DFT results

According to r2SCAN+U, monoclinic Ca1 I1 O2 Pu1 (P2_1/m, #11) has a mean atoms-in-molecules (AIM) charge on Ca of 1.57 e, a mean atoms-in-molecules (AIM) charge on Pu of 1.98 e, a mean atoms-in-molecules (AIM) charge on O of -1.39 e and a mean atoms-in-molecules (AIM) charge on I of -0.78 e. According to DFT-r2SCAN, monoclinic barium iodate (C2/c, #15) has a mean atoms-in-molecules (AIM) charge on Ba of 1.70 e, a mean atoms-in-molecules (AIM) charge on I of 2.65 e and a mean atoms-in-molecules (AIM) charge on O of -1.17 e. According to DFT-r2SCAN, tetragonal S1 Sn1 Y1 (P4/nmm, #129) has a mean atoms-in-molecules (AIM) charge on Y of 1.90 e, a mean atoms-in-molecules (AIM) charge on Sn of -0.47 e and a mean atoms-in-molecules (AIM) charge on S of -1.43 e. At the DFT-r2SCAN level, triclinic Au1 O6 Sm3 (P-1, #2) shows a mean atoms-in-molecules (AIM) charge on Sm of 2.19 e, a mean atoms-in-molecules (AIM) charge on Au of 1.10 e and a mean atoms-in-molecules (AIM) charge on O of -1.28 e. At the DFT-r2SCAN level, orthorhombic Co1 Ga4 Sm1 (Cmcm, #63) shows a mean atoms-in-molecules (AIM) charge on Sm of 1.44 e, a mean atoms-in-molecules (AIM) charge on Co of -0.68 e and a mean atoms-in-molecules (AIM) charge on Ga of -0.19 e. According to r2SCAN+rVV10, BaLa2Te4 (Pnma) has a mean atoms-in-molecules (AIM) charge on Ba of 1.42 e, a mean atoms-in-molecules (AIM) charge on La of 1.74 e and a mean atoms-in-molecules (AIM) charge on Te of -1.22 e. According to DFT-r2SCAN, tetragonal Pd4 Ti4 Zn1 (I4/mmm, #139) has a mean atoms-in-molecules (AIM) charge on Ti of 1.02 e, a mean atoms-in-molecules (AIM) charge on Pd of -1.02 e and a mean atoms-in-molecules (AIM) charge on Zn of 0.14 e. At the DFT-r2SCAN level, hexagonal Cu3 Eu1 Pd2 (P6/mmm, #191) shows a mean atoms-in-molecules (AIM) charge on Eu of 1.40 e, a mean atoms-in-molecules (AIM) charge on Pd of -0.58 e and a mean atoms-in-molecules (AIM) charge on Cu of -0.08 e. According to r2SCAN+rVV10, monoclinic Cl4 O1 Re1 (P2_1/c, #14) has a mean atoms-in-molecules (AIM) charge on Re of 2.28 e, a mean atoms-in-molecules (AIM) charge on O of -0.65 e and a mean atoms-in-molecules (AIM) charge on Cl of -0.41 e. At the r2SCAN+rVV10 level, orthorhombic Bi2 Cs1 Na1 Pt1 (Cmcm, #63) shows a mean atoms-in-molecules (AIM) charge on Cs of 0.67 e, a mean atoms-in-molecules (AIM) charge on Na of 0.83 e, a mean atoms-in-molecules (AIM) charge on Pt of -0.88 e and a mean atoms-in-molecules (AIM) charge on Bi of -0.31 e. According to r2SCAN+rVV10, BaSr3Cu4 (P3m1) has a mean atoms-in-molecules (AIM) charge on Ba of 0.86 e, a mean atoms-in-molecules (AIM) charge on Sr of 0.88 e and a mean atoms-in-molecules (AIM) charge on Cu of -0.87 e. According to DFT-r2SCAN, orthorhombic As5 Ba2 Pd3 (Ibam, #72) has a mean atoms-in-molecules (AIM) charge on Ba of 1.31 e, a mean atoms-in-molecules (AIM) charge on Pd of -0.30 e and a mean atoms-in-molecules (AIM) charge on As of -0.34 e. At the DFT-r2SCAN level, orthorhombic Ga1 Ni3 Sc3 (Cmcm, #63) shows a mean atoms-in-molecules (AIM) charge on Sc of 1.48 e, a mean atoms-in-molecules (AIM) charge on Ni of -1.30 e and a mean atoms-in-molecules (AIM) charge on Ga of -0.53 e. According to r2SCAN+rVV10, orthorhombic Cs2 Sn1 Te4 (Pnma, #62) has a mean atoms-in-molecules (AIM) charge on Cs of 0.77 e, a mean atoms-in-molecules (AIM) charge on Sn of 0.72 e and a mean atoms-in-molecules (AIM) charge on Te of -0.57 e. At the DFT-r2SCAN level, cubic Mg1 O1 Y3 (Pm-3m, #221) shows a mean atoms-in-molecules (AIM) charge on Y of 0.82 e, a mean atoms-in-molecules (AIM) charge on Mg of -0.85 e and a mean atoms-in-molecules (AIM) charge on O of -1.61 e. According to DFT-r2SCAN, orthorhombic Fe1 Ge1 V1 (Ima2, #46) has a mean atoms-in-molecules (AIM) charge on V of 0.99 e, a mean atoms-in-molecules (AIM) charge on Fe of -0.06 e and a mean atoms-in-molecules (AIM) charge on Ge of -0.94 e.